DFT results

crystal  space group  case  theory  specific surface energy [J/m^2]
tetragonal CaPtSi3  I4mm  (110) slab  DFT (r2SCAN)  1.1